DFT results

Formula & Space group & System & Functional & Calculated bandgap energy [eV] \\
\hline
AgInAlOF₅ & Imma & - & hybrid DFT (HSE06) & 3.08 \\
YLu₂F₃Br₆ & C2/m & +0.5% uniaxial strain parallel to [001] & rVV10 & 3.39 \\
LuMnSiO₅ & C2/c & - & DFT (r2SCAN) & 1.65 \\
Rb₃Nb₂AsSe₁₁ & Cc & lattice parameters and atomic positions from r2SCAN+rVV10 & hybrid DFT (HSE06) & 1.95 \\